formula; symmetry; case; functional; result; lab value
Ni₂N; P4/mmm, tetragonal; -; PBEsol, harmonic; "ratio of upper to lower edge frequency of the lowest phonon band gap (PBEsol, 1 if no gap) 1.29; ZPE (PBEsol) 55.2 meV per atom; vibrational entropy at 298 K (PBEsol) 73.5 J/(mol K)"; -
Ni6Si2B; P-62m; -; PBEsol, harmonic; "ratio of upper to lower edge frequency of the lowest phonon band gap (PBEsol, 1 if no gap) 1.04; ZPE (PBEsol) 48.3 meV per atom; vibrational entropy at 298 K (PBEsol) 220.5 J/(mol K); volumetric heat capacity at 298 K (PBEsol, harmonic approximation) 3.59 MJ/(m³·K)"; -
Hf₆CoSb₂; P6̄2m, hexagonal; element: Co; PBEsol, harmonic; "ratio of upper to lower edge frequency of the lowest phonon band gap (PBEsol, 1 if no gap) 1; ZPE (PBEsol) 24.1 meV per atom; vibrational entropy at 298 K (PBEsol) 350.1 J/(mol K); average Co vibrational frequency (PBEsol) 179 cm⁻¹; Co-sublattice mean force constant with the PBEsol functional 118 N/m; single-axis r.m.s. vibration amplitude of cobalt at 0 K calculated with the PBEsol functional 0.0424 angstrom"; -
rocksalt ScSb; -; -; PBEsol, harmonic; "ratio of upper to lower edge frequency of the lowest phonon band gap (PBEsol, 1 if no gap) 1.21; ZPE (PBEsol) 28.5 meV per atom; vibrational entropy at 298 K (PBEsol) 71.2 J/(mol K)"; -
Sc3Ga5O12; Ia-3d; -; PBEsol, harmonic; "ratio of upper to lower edge frequency of the lowest phonon band gap (PBEsol, 1 if no gap) 1.02; ZPE (PBEsol) 67.7 meV per atom; vibrational entropy at 298 K (PBEsol) 370 J/(mol K)"; -
ThC; P3̄m1, trigonal; -; PBEsol, harmonic; "ratio of upper to lower edge frequency of the lowest phonon band gap (PBEsol, 1 if no gap) 1.05; ZPE (PBEsol) 39.7 meV per atom; vibrational entropy at 298 K (PBEsol) 59.8 J/(mol K)"; ThC (cubic, Fm-3m): standard entropy = 58 J/(mol K) (298 K)
rock-salt TiC; Fm-3m; -; PBEsol, harmonic; "ratio of upper to lower edge frequency of the lowest phonon band gap (PBEsol, 1 if no gap) 1.15; ZPE (PBEsol) 84.7 meV per atom; vibrational entropy at 298 K (PBEsol) 24.0 J/(mol K); volumetric heat capacity at 298 K (PBEsol, harmonic approximation) 2.82 MJ/(m³·K)"; standard entropy = 24.3 J/(mol K) (B1, 298 K)
Re3Ni; Pm-3m; element: Ni; PBEsol, harmonic; "ratio of upper to lower edge frequency of the lowest phonon band gap (PBEsol, 1 if no gap) 1.19; ZPE (PBEsol) 29.0 meV per atom; vibrational entropy at 298 K (PBEsol) 134.8 J/(mol K); average Ni vibrational frequency (PBEsol) 213 cm⁻¹; Ni-sublattice mean force constant with the PBEsol functional 160 N/m; single-axis r.m.s. vibration amplitude of nickel at 0 K calculated with the PBEsol functional 0.0375 angstrom"; -